Calculated properties

r²SCAN gives HfH₂Se in R3m a conduction-band effective mass of 0.44 mₑ.

r2SCAN+rVV10 gives WMo₂Se₆ in P6̄m2 a conduction-band effective mass of 0.66 mₑ.

r2SCAN+rVV10 predicts that Rb₄Pr₃NpS₈ in R3̄m has a conduction-band effective mass of 0.59 mₑ.

r²SCAN predicts that LiSrGaN2 in C2/m has a conduction-band effective mass of 0.27 mₑ.

BEEF-vdW gives Cd₃Zn₂S₄Se in R3m a conduction-band effective mass of 0.12 mₑ.

r²SCAN predicts that LaY₅Sc₂O₁₂ in P1 has a conduction-band effective mass of 0.64 mₑ.

r²SCAN gives Rb₃MoH₇ in Fmm2 a conduction-band effective mass of 2.10 mₑ.

r2SCAN+rVV10 predicts that Sn₂ICl₃ in C2/m has a conduction-band effective mass of 0.58 mₑ.